DFT results

| crystal | space group | method | remark | result |
|---|---|---|---|---|
| lanthanum trialuminide | Pm-3m | PBEsol | - | free-carrier plasma energy averaged over all directions 5.551 eV; bulk resistivity × MFP, directional mean 13.21 10⁻¹⁶ Ω m² |
| AuGe2La | R-3m | SG4 | doubtful | free-carrier plasma energy averaged over all directions 3.260 eV; ab-plane unscreened plasma frequency 3.397 eV; intraband plasma energy for polarisation parallel to the c axis 2.968 eV |